compound & theory & work of separation [J/m²] & shortest distance across [Å] & interface dipole [eV] \\
\hline
film of cubic PbS(100) on orthorhombic BaTiO3(010), lattice match 2 & r²SCAN+rVV10 & 0.545 & 2.39 & -0.0389 \\
film of tetragonal AlInAs2(100) [zincblende (110)] on tetragonal CdSnAs2(110) & r²SCAN+rVV10 & 1.59 & 2.43 & 0.11 \\